| Compound | Space group | Functional | Result |
|---|---|---|---|
| ZnPd(CN)4 | I-4m2 | DFT-r2SCAN | cell volume V (20 atoms) 368.0 Å³ |
| TaNb3W2C3 | P3m1 | DFT-PBEsol | cell volume V (Z = 1) 119.2 Å³ |
| HgSn3SbP | P21/m | SevenNet-l3i5 (machine-learned potential) | cell volume V 348.4 Å³; number of formula units Z 2 |
| ZrWN2 | P4/mmm | DFT-PBE | cell volume V (Z = 1) 44.55 Å³ |
| orthorhombic NiGe | Pnma | DFT-PBEsol | cell volume V 104.9 Å³; number of atoms in the cell 8 |
| Ti3Cu2Pb3 | P-62m | DFT-r2SCAN | cell volume V 150.6 Å³; number of atoms in the cell 8; volume per atom 18.83 Å³ |
| AuCuSn2 | Imm2 | PET-MAD-S 1.6 (machine-learned potential) | cell volume V (16 atoms) 333.6 Å³ |
| GeV5O12 | Cmmm | DFT-r2SCAN | cell volume V 349.6 Å³; number of atoms in the cell 36 |
| SrCuScF6 | P-1 | DFT-r2SCAN | cell volume V (72 atoms) 972.7 Å³ |
| Zr5Al3 | P63/mcm | r2SCAN+rVV10 | cell volume V 331.2 Å³; number of formula units Z 2 |
| NiCoPt2 | Cmmm | MACE-MPA-0 (machine-learned potential) | cell volume V (Z = 2) 108.0 Å³; volume per atom 13.50 Å³ |
| strontium hafnate (SrHfO3) | R-3c | WC | cell volume V (hexagonal axes) 406.5 Å³; number of formula units Z 6 |
| LaRhSn | P-62m | DFT-r2SCAN | cell volume V 207.3 Å³; number of atoms in the cell 9 |
| Pb2ScBiO6 | Fm-3m | LAK | cell volume V 586.2 Å³; number of atoms in the cell 40; volume per atom 14.65 Å³ |
| Nb2V2B3 | C2/m | DFT-r2SCAN | cell volume V 172.0 Å³; number of atoms in the cell 14; volume per atom 12.29 Å³ |
| InGa2P2Sb | Cm | PET-OMAD-S (machine-learned potential) | cell volume V 291.6 Å³; number of formula units Z 2; volume per atom 24.30 Å³ |